{"compound": "SrLa₂CuO₅", "space_group": "No. 123", "method": "DFT (r2SCAN)", "cell volume [Å³]": 267.7, "number of atoms in the cell": 18}
{"compound": "Ag2Zn3ThTe2O12", "space_group": "I41/acd", "method": "DFT (r2SCAN)", "volume of the unit cell [Å³]": 2066, "number of formula units Z": 8, "volume per atom [Å³]": 12.91}
{"compound": "ZrTaCN", "space_group": "No. 123", "method": "MACE-MPA-0 (machine-learned potential)", "cell volume [Å³]": 46.49, "number of atoms in the cell": 4}
{"compound": "yttrium fluoride (YF₃)", "space_group": "No. 221", "method": "vdW-DF2", "unit cell volume [Å³]": 86.42, "number of atoms in the cell": 4}
{"compound": "fcc platinum", "method": "BEEF-vdW", "unit cell volume (4 atoms) [Å³]": 63.73, "volume per atom [Å³]": 15.93}
{"compound": "ordered Cd₀.₃₇₅Mg₀.₆₂₅S₀.₇₅Se₀.₂₅", "space_group": "No. 156", "method": "DFT (PBEsol)", "unit-cell volume (16 atoms) [Å³]": 387.2}
{"compound": "strontium tungstate (SrWO₄)", "space_group": "No. 13", "method": "DFT (PBEsol)", "cell volume V [Å³]": 165.0, "number of atoms in the cell": 12, "volume per atom [Å³]": 13.75}
{"compound": "Zn₆SeS₂Te₃", "space_group": "No. 157", "method": "PET-OMat-S (machine-learned potential)", "volume of the conventional unit cell (Z = 1) [Å³]": 304.6, "volume per atom [Å³]": 25.38}
{"compound": "CsRbNa2Cd2O4", "space_group": "Cm", "method": "MACE-MPA-0 (machine-learned potential)", "volume of the unit cell [Å³]": 404.0, "number of atoms in the cell": 20}
{"compound": "NaSrAmWO₆", "space_group": "No. 8", "method": "DFT (r2SCAN)", "conventional cell volume [Å³]": 267.6, "number of formula units Z": 2}
{"compound": "thallium(I) fluoride-I", "space_group": "No. 129", "method": "optB86b-vdW", "cell volume (Z = 2) [Å³]": 85.60, "volume per atom [Å³]": 21.40}
{"compound": "Mn3TeO6", "space_group": "R-3", "method": "r2SCAN+rVV10", "unit-cell volume (hexagonal axes) [Å³]": 717.4, "number of formula units Z": 6}
{"compound": "SmYFe₁₇", "space_group": "No. 160", "method": "DFT (PBE)", "unit cell volume (hexagonal axes, Z = 3) [Å³]": 774.1}
{"compound": "HfZrN", "space_group": "Pmn21", "method": "DFT (r2SCAN)", "volume of the unit cell [Å³]": 94.26, "number of formula units Z": 2}
{"compound": "Ta₃VW₄", "space_group": "No. 123", "method": "DFT (r2SCAN)", "unit-cell volume (Z = 1) [Å³]": 129.8}
{"compound": "Zr₃Sb₄", "space_group": "No. 139", "method": "PET-OMAD-S (machine-learned potential)", "unit cell volume (Z = 2) [Å³]": 316.6, "volume per atom [Å³]": 22.62}
{"compound": "NbVC", "space_group": "No. 129", "method": "DFT (PBEsol)", "unit cell volume [Å³]": 71.69, "number of formula units Z": 2}
{"compound": "Cs3Sr(AsO4)2", "space_group": "C2/m", "method": "DFT (r2SCAN)", "volume of the unit cell (Z = 2) [Å³]": 550.5}
{"compound": "Y₄InN₅", "space_group": "No. 166", "method": "PET-OMat-S (machine-learned potential)", "unit cell volume (hexagonal axes) [Å³]": 431.2, "number of formula units Z": 3}
{"compound": "Th3P4-type Nd₃Te₄", "method": "r2SCAN+rVV10", "unit cell volume (28 atoms) [Å³]": 857.6, "volume per atom [Å³]": 30.63}
{"compound": "In₂Se₂S", "space_group": "No. 9", "method": "DFT (r2SCAN)", "volume of the conventional unit cell (Z = 4) [Å³]": 582.2}
{"compound": "PbHg₃S₂Se₂", "space_group": "No. 42", "method": "DFT (PBEsol)", "unit-cell volume (Z = 4) [Å³]": 932.0}
{"compound": "Ba₂N₂H", "space_group": "No. 15", "method": "PET-OMat-S (machine-learned potential)", "unit cell volume [Å³]": 433.6, "number of formula units Z": 4}
{"compound": "inverse spinel Mg2TiO4", "space_group": "Imma", "method": "DFT (PBEsol)", "volume of the unit cell [Å³]": 299.6, "number of formula units Z": 4}
{"compound": "TiNbPd₁₄", "space_group": "No. 65", "method": "DFT (r2SCAN)", "volume of the unit cell [Å³]": 479.9, "number of formula units Z": 2}
{"compound": "ScInAlN₃", "space_group": "No. 156", "method": "DFT (PBE)", "cell volume (6 atoms) [Å³]": 66.11}
{"compound": "K₃Na₂Cl₅", "space_group": "No. 71", "method": "DFT (PBEsol)", "cell volume V [Å³]": 541.6, "number of formula units Z": 2}
{"compound": "Heusler VCo₂Sn", "method": "PET-OMat-S (machine-learned potential)", "cell volume V (Z = 4) [Å³]": 217.7}
{"compound": "FeHgSn₂", "space_group": "No. 164", "method": "DFT (r2SCAN)", "cell volume [Å³]": 1094, "number of atoms in the cell": 48}
{"compound": "MgCd2ZnSO3", "space_group": "Pm", "method": "DFT (PBE)", "unit-cell volume (8 atoms) [Å³]": 136.7, "volume per atom [Å³]": 17.08}
{"compound": "ordered Sc₀.₆₂₅Al₀.₃₇₅N", "space_group": "No. 187", "method": "DFT (PBEsol)", "unit-cell volume [Å³]": 192.5, "number of atoms in the cell": 16}
{"compound": "Ag8In3", "space_group": "C2/m", "method": "DFT (r2SCAN)", "conventional cell volume (22 atoms) [Å³]": 407.1}